Formula; Space group; System; Method; Remark; Defect formation energy [eV]
Hf6PSi2; P31m, No. 157; neutral silicon vacancy, 54-atom supercell, referenced to the pure elements; PBEsol; -; 3.98
SSe3TaW; P-6m2, No. 187; neutral selenium vacancy (site 2 of 3), 36-atom supercell, referenced to the pure elements; OFR2; doubtful: it includes the strain energy of another functional's geometry; 2.37